DFT results

Crystal  Functional  Remark  Allen–Feldman thermal conductivity κ_AF at 300 K [W/(m·K)]  Thermal diffusivity κ/(ρc) at 300 K [mm²/s]
In₂O₃-GeO₂-ZnO glass (molar ratio 51.5:28.8:19.7)  r²SCAN+rVV10  a learned potential made the glass; this method failed its lab check; its conductivities tend to be low  0.738  0.297
Se₅₂Ge₂₀Te₁₈P₁₀ glass  r²SCAN+rVV10  a learned potential made the glass; this method failed its lab check; its conductivities tend to be low  0.130  0.104
In₂O₃-ZnO-WO₃-SnO₂ glass (molar ratio 21.2:31.5:24.2:23)  r²SCAN+rVV10  a learned potential made the glass; this method failed its lab check; its conductivities tend to be low  0.696  0.282
Te₆₃Sb₁₉Si₁₈ glass  r²SCAN+rVV10  a learned potential made the glass; this method failed its lab check; its conductivities tend to be low  0.124  0.112
SiO₂-La₂O₃-SrO glass (molar ratio 78.5:10.5:11)  r²SCAN+rVV10  a learned potential made the glass; this method failed its lab check; its conductivities tend to be low  0.681  0.366
Se₅₅Sb₄₀S₅ glass  r²SCAN+rVV10  a learned potential made the glass; this method failed its lab check; its conductivities tend to be low  0.187  0.142
SiO₂/Ta₂O₅-doped HfO₂ glass (6.2 mol% SiO₂ and 2.6 mol% Ta₂O₅)  r²SCAN+rVV10  a learned potential made the glass; this method failed its lab check; its conductivities tend to be low  0.808  0.322
C₀.₆H₀.₄ glass (1.737 g/cc)  r²SCAN+rVV10  a learned potential made the glass; this method failed its lab check; its conductivities tend to be low  0.954  0.540
ZnO-Al₂O₃-Ga₂O₃ glass (molar ratio 57.1:22.1:20.7)  r²SCAN+rVV10  a learned potential made the glass; this method failed its lab check; its conductivities tend to be low  0.812  0.322
Hf₀.₇₉Si₀.₂₁O₁.₈N₀.₁₄ glass  r²SCAN+rVV10  a learned potential made the glass; this method failed its lab check; its conductivities tend to be low  0.744  0.311
TiO₂-ZrO₂-Y₂O₃-Lu₂O₃ glass (molar ratio 45.8:33.7:12.7:7.8)  r²SCAN+rVV10  a learned potential made the glass; this method failed its lab check; its conductivities tend to be low  0.975  0.381
Sb₆₀S₃₂As₈ glass  r²SCAN+rVV10  a learned potential made the glass; this method failed its lab check; its conductivities tend to be low  0.169  0.125
SiO₂-Al₂O₃-ZrO₂ glass (molar ratio 66.7:19:14.3)  r²SCAN+rVV10  a learned potential made the glass; this method failed its lab check; its conductivities tend to be low  0.891  0.467
Si₀.₈Ca₀.₂O₀.₈₃N₀.₆₅ glass  r²SCAN+rVV10  a learned potential made the glass; this method failed its lab check; its conductivities tend to be low  0.995  0.501
Te₆₃In₂₀Ge₁₇ glass  r²SCAN+rVV10  a learned potential made the glass; this method failed its lab check; its conductivities tend to be low  0.138  0.116
TiO₂-SiO₂-GeO₂-La₂O₃ glass (molar ratio 72.2:15.5:9.3:3.1)  r²SCAN+rVV10  a learned potential made the glass; this method failed its lab check; its conductivities tend to be low  0.987  0.415
Te₅₈Sb₂₄As₁₀Se₈ glass  r²SCAN+rVV10  a learned potential made the glass; this method failed its lab check; its conductivities tend to be low  0.147  0.124
amorphous Al82Hf18 oxynitride with 48% N  r²SCAN+rVV10  a learned potential made the glass; this method failed its lab check; its conductivities tend to be low  1.09  0.458
Zn₀.₇₁Ga₀.₁₅In₀.₁₄O₁.₁₄₅ glass  r²SCAN+rVV10  a learned potential made the glass; this method failed its lab check; its conductivities tend to be low  0.760  0.286
a-Si$_{0.94}$Zr$_{0.06}$O$_{0.096}$N$_{1.27}$  r²SCAN+rVV10  a learned potential made the glass; this method failed its lab check; its conductivities tend to be low  1.35  0.649
Se₆₇Te₂₈As₅ glass  r²SCAN+rVV10  a learned potential made the glass; this method failed its lab check; its conductivities tend to be low  0.135  0.108
Bi₂O₃-PbO glass (molar ratio 46:54)  r²SCAN+rVV10  a learned potential made the glass; this method failed its lab check; its conductivities tend to be low  0.388  0.213
In₂O₃-GeO₂-ZnO-Al₂O₃ glass (molar ratio 39.3:32.6:19.3:8.9)  r²SCAN+rVV10  a learned potential made the glass; this method failed its lab check; its conductivities tend to be low  0.698  0.288
Ge₃₉Te₂₂Se₂₀Sb₁₉ glass  r²SCAN+rVV10  a learned potential made the glass; this method failed its lab check; its conductivities tend to be low  0.170  0.126
SnO₂-In₂O₃-SiO₂ glass (molar ratio 64.2:23.5:12.3)  r²SCAN+rVV10  a learned potential made the glass; this method failed its lab check; its conductivities tend to be low  0.735  0.305
Al₂O₃-TiO₂-HfO₂ glass (molar ratio 29:38.7:32.3)  r²SCAN+rVV10  a learned potential made the glass; this method failed its lab check; its conductivities tend to be low  1.01  0.400
SiO₂-Al₂O₃-ZrO₂ glass (molar ratio 66.2:25:8.8)  r²SCAN+rVV10  a learned potential made the glass; this method failed its lab check; its conductivities tend to be low  0.927  0.479
ZrO₂-doped SiO₂ glass (17 mol% ZrO₂)  r²SCAN+rVV10  a learned potential made the glass; this method failed its lab check; its conductivities tend to be low  0.828  0.477
Ga₂O₃/Al₂O₃-doped ZnO glass (6.7 mol% Ga₂O₃ and 5.6 mol% Al₂O₃)  r²SCAN+rVV10  a learned potential made the glass; this method failed its lab check; its conductivities tend to be low  0.756  0.284
Al₂O₃-Na₂O-SiO₂ glass (molar ratio 33.6:22.7:43.8)  r²SCAN+rVV10  a learned potential made the glass; this method failed its lab check; its conductivities tend to be low  0.912  0.443
SiO₂-Al₂O₃-CaO glass (molar ratio 50.6:23.5:25.9)  r²SCAN+rVV10  a learned potential made the glass; this method failed its lab check; its conductivities tend to be low  0.969  0.471
Ga₂O₃-ZrO₂ glass (29.1 mol% ZrO₂, balance Ga₂O₃)  r²SCAN+rVV10  a learned potential made the glass; this method failed its lab check; its conductivities tend to be low  0.940  0.368